{"compound": "Li4OBr2", "space_group": "I4/mmm", "method": "r2SCAN-L", "cell volume [Å³]": 207.8, "number of formula units Z": 2}
{"compound": "monoclinic Na21MgZr12O35(NO2)", "space_group": "Pm", "method": "HSE06", "cell volume (72 atoms) [Å³]": 910.1, "volume per atom [Å³]": 12.64}
{"compound": "orthorhombic Hf2TiN3", "space_group": "Immm", "method": "PBE", "cell volume [Å³]": 133.4, "number of formula units Z": 2, "volume per atom [Å³]": 11.11}
{"compound": "tetragonal ScNi4Zn3", "space_group": "P4/mmm", "method": "PBE", "cell volume [Å³]": 103.5, "number of atoms in the cell": 8}
{"compound": "triclinic Ag2MgBe3Al2Te8", "space_group": "P1", "method": "r2SCAN+rVV10", "cell volume [Å³]": 439.4, "number of atoms in the cell": 16, "volume per atom [Å³]": 27.46}
{"compound": "tetragonal CoPt9In2", "space_group": "P4/mmm", "method": "r2SCAN", "cell volume (Z = 1) [Å³]": 187.4}
{"compound": "GaMoO3", "space_group": "C2/m", "method": "r2SCAN+U", "cell volume [Å³]": 240.0, "number of atoms in the cell": 20}
{"compound": "In5GaAs2Bi4", "space_group": "C2", "method": "PET-OMat-S (machine-learned potential)", "cell volume [Å³]": 846.7, "number of formula units Z": 2}
{"compound": "monoclinic RbNaTiO3", "space_group": "C2/c", "method": "r2SCAN+rVV10", "cell volume [Å³]": 351.4, "number of atoms in the cell": 24, "volume per atom [Å³]": 14.64}
{"compound": "tetragonal Ca2MgPt4Sb3", "space_group": "P-4m2", "method": "r2SCAN", "cell volume [Å³]": 218.5, "number of formula units Z": 1}
{"compound": "tetragonal MgHf2Ta2C2", "space_group": "I4/mmm", "method": "r2SCAN", "cell volume (Z = 22) [Å³]": 2395}
{"compound": "tetragonal SrTiPt", "space_group": "P4/nmm", "method": "HSE12s", "cell volume [Å³]": 151.6, "number of atoms in the cell": 6}
{"compound": "tetragonal Sc2PdGa8", "space_group": "P4/mmm", "method": "r2SCAN", "cell volume [Å³]": 188.1, "number of atoms in the cell": 11}
{"compound": "Cs6OTe2", "space_group": "P-3m1", "method": "PET-OMat-S (machine-learned potential)", "cell volume (Z = 1) [Å³]": 403.6}
{"compound": "hexagonal Zr4InO2Se", "space_group": "P-6m2", "method": "r2SCAN", "cell volume [Å³]": 134.9, "number of atoms in the cell": 8}
{"compound": "rhombohedral MgAl2N2", "space_group": "R-3m", "method": "PBE", "cell volume (hexagonal axes) [Å³]": 172.0, "number of formula units Z": 3, "volume per atom [Å³]": 11.47}